Simulation summary

monoclinic AgInMg2Se4 (space group Cm), missing Se atom, under growth conditions most conducive to the defect, on the 2a site at (0.41, 0, 0.78) by r2SCAN+rVV10 with HSE06 band edges (remark: further charges may be stable) -> defect formation energy ΔHD,q (q = +2, EF = EV) 1.17 eV, defect formation energy ΔHD,q (q = 0, EF = EV) 1.06 eV
rhombohedral La4Rh3 (space group R-3m) by r2SCAN -> 450 nm reflectance 49 %, 550 nm reflectance 48 %, 633 nm reflectance 50 %, 650 nm reflectance 50 %
tetragonal GdPtSi (space group I4_1md) by r2SCAN -> Pt–Si nearest-neighbor distance 2.38 Å, Gd–Pt nearest-neighbor distance 3.13 Å
orthorhombic B2MgNi5 (space group Immm) by Meep, on r2SCAN -> wire-grid polarizer extinction ratio at 365 nm 25.8 dB, TM transmittance of the wire-grid polarizer at 365 nm 66 %
B2S3-I by vdW-DF3-opt2 -> formation enthalpy -0.42 eV/atom [expt.: formation enthalpy -60.3 kcal/mol (298.15 K, crystalline)]
HfRh/F-terminated diamond (111) by r2SCAN -> γ_int -4.26 J/m²
LaSn2 (space group Cmmm) by r2SCAN (remark: metallic, and in good metals electrons carry most of the heat) -> electronic heat conductivity λe at 300 K by the Wiedemann–Franz–Lorenz law 19 W/(m·K), ratio of bulk to shear moduli (K/G) 1.83, speed of longitudinal sound waves 3.53 km/s, sound velocity vT (shear mode) 1.98 km/s, mean sound velocity vm 2.21 km/s, T_Debye 212 K, minimal lattice thermal conductivity (k_min) 0.43 W/(m·K)
orthorhombic AlK3Sb2 (space group Ibam) by HSE06 -> theoretical E_gap 1.55 eV
tetragonal MgPdSc2 (space group P4/mmm) by r2SCAN -> shear modulus 33.7 GPa, Young's modulus of elasticity 86.9 GPa, Poisson's ratio (μ) 0.29, mass per unit volume 4.47 g/cm3, B 65.4 GPa, universal anisotropy 1.1
orthorhombic BW4Y (space group Pmmn) by r2SCAN -> net magnetization 0.00 Bohr magnetons per atom
tetragonal Ca3Y5 (space group P4/mmm) by r2SCAN -> compression modulus 28 GPa
monoclinic Mo2NbO16Y5 (space group P2/c), temperature: 300 by r2SCAN -> κL along c at 300 K (r2SCAN-BTE) 2.64 W/(m·K)
La4Mg3Sn (space group R-3m) by r2SCAN -> plasma frequency 2.26 eV, square root of the mean-square Fermi velocity 2.40 ×10⁵ m/s, ρλ 25.5 ×10⁻¹⁶ Ω m², lowest Drude plasma frequency 1.98 eV, maximum plasma energy ħω_p 2.39 eV, figure of merit ρλ along the optimal transport axis 22.8 ×10⁻¹⁶ Ω m²
tetragonal Os2Ru2Sn2TaY (space group P-4m2) by HSE06 -> theoretical lowest direct bandgap 0.77 eV
PdPtZn (space group I4mm) by r2SCAN -> small-sphere absorption in water over the 400–700 nm range 21 μm²/μm³, small-sphere absorption in water over the 700–1350 nm range 5.1 μm²/μm³
rhombohedral ordered Ba2NBr0.5Cl0.5 (space group R-3m) by r2SCAN+rVV10 -> mean Bader atomic volume of barium 27.5 Å3, mean Bader atomic volume of nitrogen 21.5 Å3, mean Bader atomic volume of bromine 38.0 Å3, mean Bader atomic volume of chlorine 33.2 Å3
orthorhombic Ca2IrNi4Sb3 (space group C222) by vdW-DF-cx -> density of states within about 0.4 eV of the Fermi energy 0.856 states/eV per atom
tetragonal F4La2SrTe2 (space group I4/mmm), uniaxially strained by -1% along [001] by PET-OMat-S (machine-learned potential) -> energy difference ΔE with respect to the unstrained lattice 0.495 meV atom⁻¹, uniaxial stress (+ tensile, − compressive) -0.722 GPa
monoclinic Ac3Al4Sn2 (space group C2/m) by r2SCAN -> mean Bader atomic volume of actinium 29.1 Å3, mean Bader atomic volume of aluminum 22.9 Å3, mean Bader atomic volume of tin 39.9 Å3
cubic In2O3, C incorporated on the O sublattice neighboring Ge incorporated on the In sublattice by HSE06 (remark: the host may rearrange around C_O–Ge_In(+7); C_O–Ge_In(+7) may not be converged; C_O(+6) may not be converged) -> pair binding energy (Fermi level at the host's own trapped hole's level, energy released on pairing) -1.33 eV
monoclinic Ni6Zn5Zr (space group P2/m) by r2SCAN -> mean net atomic charge of Zr from Bader analysis 1.48 e, mean net atomic charge of Ni from Bader analysis -0.38 e, mean net atomic charge of Zn from Bader analysis 0.17 e
orthorhombic N3WY (space group Cmcm) by r2SCAN -> mean on-site interatomic force constant (IFC) for Y 184 N/m, mean on-site interatomic force constant (IFC) for W 725 N/m, mean on-site interatomic force constant (IFC) for N 276 N/m
hexagonal Ti5Si3 (0001) deposited on hexagonal Si3N4 (0001) by r2SCAN+rVV10 -> shortest nearest-neighbor distance across the interface 2.10 Å, interface dipole (ID) -1.23 eV
B3AsO6 (space group C2) by r2SCAN (remark: signs depend on the cell's orientation) -> piezoelectric stress coefficient e34 -0.91 C/m2, piezoelectric stress coefficient e36 0.30 C/m2
tetragonal MnPd15Zn4 (space group P4/mmm) by r2SCAN -> manganese electric field gradient (Vzz) -0.17 ×10²¹ V/m², Mn-site field-gradient asymmetry parameter 0.00, magnitude of e²qQ/h at the Mn site 1.38 MHz, Mn NQR frequency ν_NQR (highest line) 0.415 MHz
monoclinic As5Mo3 (space group C2/m) by r2SCAN+rVV10 -> formation enthalpy -0.26 eV/atom
FePt2 (space group C2/m) by r2SCAN -> ρλ product along the least favorable axis 16.6 ×10⁻¹⁶ Ω m², spin polarization of the current 38 %
trigonal CrO6PaPd (space group P-31c) by r2SCAN -> ΔE to next VB (same spin) 0.00 eV
trigonal Hg2Zn (space group P-3m1) by r2SCAN (remark: doubtful: it relaxed to a cell whose proportions differ from the given one's by over 8%) -> lowest optical phonon frequency at Γ (imaginary shown as negative) 45.09 cm^-1
orthorhombic Fe2NiP2Ru (space group Pmc2_1) by r2SCAN -> shear modulus 92.0 GPa, Young's modulus of elasticity 242 GPa, Poisson's ratio (μ) 0.32, mass per unit volume 8.12 g/cm3, B 217 GPa, universal anisotropy 0.39
tetragonal La8Sb5Sn (space group I-4) by r2SCAN+rVV10 -> plasma frequency 1.99 eV, square root of the mean-square Fermi velocity 2.21 ×10⁵ m/s, ρλ 28.4 ×10⁻¹⁶ Ω m², lowest Drude plasma frequency 1.99 eV, maximum plasma energy ħω_p 2.00 eV, figure of merit ρλ along the optimal transport axis 28.4 ×10⁻¹⁶ Ω m²
orthorhombic CuGeTi (space group Pnma) by r2SCAN -> resistivity ρ at 300 K 57.0 μΩ-cm